Compound	Symmetry	Functional	Im ε_inter at ħω = 0.5 eV	Im ε_inter at ħω = 0.75 eV	Im ε_inter at ħω = 1 eV	Im ε_inter at ħω = 1.25 eV	Im ε_inter at ħω = 1.5 eV	Im ε_inter at ħω = 2 eV
La5Au4Ga	P4/mmm	r2SCAN	70	45	30	26	21	18
tetragonal La2MgZn4In3	P-4m2	r2SCAN	55	30	25	26	21	21